DFT results

Task: estimate the HSE06 result for KBeAs (P6_3/mmc).
Answer: calculated minimum direct energy gap 1.83 eV

Q: What does HSE06 give for Ga5AlSb5As (P3m1)?
A: The calculated minimum direct energy gap is 0.72 eV and the calculated Eg (with SOC) is 0.48 eV.

Q: What does HSE06 give for Ca3Th2ZrN6 (C2/m)?
A: The calculated minimum direct energy gap is 2.11 eV, the calculated Eg (with SOC) is 1.70 eV and the calculated lowest direct bandgap including spin-orbit interaction is 1.86 eV.

Q: What does HSE06 give for Y7ScO12 (C2/c)?
A: The calculated minimum direct energy gap is 5.54 eV.